First-principles data

formula; theory; work of separation [J/m²]; shortest distance across [Å]; contact potential [eV]
Pm-3m YPt3(100)/Fm-3m LaTe(100); r²SCAN+rVV10; 2.82; 2.65; 2.53